Computed values

HSE06 run on Al3CoRu2 (100) surface in P4/nmm, 6.2 Å slab finished: magnetic moment = 0.21 μB per atom
r2SCAN + SOC run on Bi2S3 in C2/m (remark: The undoped crystal's own electrons and holes change the coefficient by 10 μV/K or more up to 10¹⁹ per cm³ at 600 K and up to 10²⁰ at 900 K, and the second set's often at heavier doping and lower temperature too. Those values, of which some even have their sign reversed, hang on the gap, and on giving electrons and holes the same relaxation time. r2SCAN usually makes a gap too narrow. HSE06 gives these bands a gap of 0.62 eV) finished: undoped Seebeck coefficient (300 K) = -349 μV/K, undoped Seebeck coefficient (600 K) = -200 μV/K, undoped Seebeck coefficient (900 K) = -151 μV/K
r²SCAN run on ordered Hf0.5Zr1.5Ge in Fmm2 (remark: metallic, and in good metals electrons carry most of the heat) finished: bulk over shear modulus = 1.39, longitudinal sound speed = 5.53 km/s, transverse sound speed = 3.35 km/s, mean sound speed = 3.70 km/s, Debye temperature = 407 K, minimum lattice thermal conductivity = 0.93 W/(m K)
HSE06 run on α-GaN, vacancy–tin defect pair (Va_Ga–Sn_Ga) finished: net spin moment (charge 0) = 2 μB, net spin moment (charge -1) = 1 μB, net spin moment (charge -2) = 0 μB